Simulation summary

We ran r²SCAN on YOS (Cmce, No. 64) and found that its mean longitudinal optical phonon energy is 48 meV.
When half-Heusler ZrIrAs (F-43m) is calculated with r²SCAN, the mean longitudinal optical phonon energy is 27 meV.
When Na2ZrSe3 (C2/m) is calculated with r²SCAN, the mean longitudinal optical phonon energy is 29 meV.
When Mg$_2$SnO$_4$ (P4$_1$22, No. 91) is calculated with r²SCAN, the mean longitudinal optical phonon energy is 80 meV.
When cubic double perovskite Sr$_2$AlTaO$_6$ is calculated with r²SCAN, the mean longitudinal optical phonon energy is 75 meV.
We ran r²SCAN on ZnAu2O4 (I41/amd) and found that its mean longitudinal optical phonon energy is 51 meV.
When defect spinel Zn$_2$Ti$_3$O$_8$ is calculated with r²SCAN, the mean longitudinal optical phonon energy is 76 meV.
When BaSe2S (P-421m) is calculated with r2SCAN+rVV10 and r2SCAN, the mean longitudinal optical phonon energy is 17 meV.
When HoP$_5$ (P2$_1$/m, No. 11) is calculated with r²SCAN, the mean longitudinal optical phonon energy is 24 meV.
When TlInS$_2$ (R$\bar{3}$m, No. 166) is calculated with r²SCAN, the mean longitudinal optical phonon energy is 25 meV.
We ran r2SCAN+rVV10 and r2SCAN on SrSn$_2$Te$_3$ (P$\bar{3}$m1, No. 164) and found that its mean longitudinal optical phonon energy is 15 meV.
We ran r²SCAN on MgCdS2 (Pna21) and found that its mean longitudinal optical phonon energy is 41 meV.